Computed values

r2SCAN run on Pd8ZnAl2 (Immm) finished: field gradient Vzz (Zn) = 1.06 ×10²¹ V/m², field gradient's asymmetry (Zn) = 0.16, quadrupole coupling size (Zn) = 3.12 MHz, highest NQR line (Zn) = 0.933 MHz, field gradient Vzz (Al) = 0.39 ×10²¹ V/m², field gradient's asymmetry (Al) = 0.68
r2SCAN+U run on CuCoCrF6 (P-31c) finished: field gradient Vzz (Cu) = -0.33 ×10²¹ V/m², field gradient's asymmetry (Cu) = 0.00, quadrupole coupling size (Cu) = 1.78 MHz, highest NQR line (Cu) = 0.889 MHz, field gradient Vzz (Co) = 9.38 ×10²¹ V/m², field gradient's asymmetry (Co) = 0.00